Calculated properties

Calculations on nitrogen on the oxygen site in ferroelectric orthorhombic HfO$_{2}$ with the study of a defect (r2SCAN, along one configuration coordinate) yield a defect Huang-Rhys factor S of 24.6 and an acceptor emission bandwidth at RT of 0.71 eV.